DFT results

When GdSbO4 (P2/c) is calculated with GGA-PBEsol, the E_form is -2.40 eV per atom.
When Ba₂LaFeO₅ (#14) is calculated with r2SCAN+U, the elastic constant C11 is 101 GPa, the elastic constant C12 is 36.8 GPa, the elastic constant C13 is 48.0 GPa, the elastic constant C22 is 118 GPa, the elastic constant C23 is 60.7 GPa and the elastic constant C33 is 147 GPa.
When a dilute Rh impurity in orthorhombic PdSe₂ (#61) is calculated with r2SCAN+rVV10 (remark: it replaces Pd), the dissolution energy at saturation is 0.73 eV and the volume change is -5.0 Å³ per solute atom.
We ran RS-DDH on C₁₀H₁₆O₅ (#1) (at 1 GPa) and found that its calculated minimum direct energy gap is 9.365 eV.
When Hf2NiSi2 (P4/mbm) is calculated with r²SCAN, the calculated band gap Eg is 0.00 eV.
We ran r2SCAN+rVV10 with dielectric-dependent hybrid r2SCAN band edges on I4̄2d CuInS₂(110) on top of Fd3̄m Ge(110) (remark: not checked against measurements) and found that its valence band offset Ev(film) − Ev(substrate) is -0.89 eV and its conduction band offset Ec(film) − Ec(substrate) is -0.34 eV.
When KLiU2S4 (Cmcm) is calculated with r²SCAN, the magnetization is 0.35 T.
When As₂Se₂S (#166) is calculated with r2SCAN+rVV10, the rigidity modulus is 26.9 GPa, the Young's modulus is 66.3 GPa, the Poisson's ratio (μ) is 0.23, the theoretical density is 5.10 g/cm3, the B is 34.7 GPa and the elastic anisotropy (universal index) is 2.7.
When CsLiHfF₆ (#149) is calculated with GGA-PBEsol, the calculated minimum direct energy gap is 7.168 eV.
When P on Te's site next to P on Te's site in ZnTe (F-43m) is calculated with HSE, the ε(+/0) − Ev is 0.19 eV, the donor ionization energy (+/0) is 2.05 eV, the ε(0/2−) − Ev is 0.23 eV and the Ec − ε(0/2−) is 2.00 eV.
When SrMnCl₄ (#141) is calculated with HSE, the calculated band gap Eg is 5.72 eV.
We ran r2SCAN+rVV10 on La₆SbAs₃Se₂ (#12) and found that its plasma frequency is 3.39 eV, its vF,rms is 6.53 ×10⁵ m/s, its ρ·λ is 28.6 ×10⁻¹⁶ Ω m², its smallest principal plasma frequency is 3.06 eV, its highest plasma frequency ωp in any direction is 3.54 eV and its ρλ along the most favorable axis is 26.4 ×10⁻¹⁶ Ω m².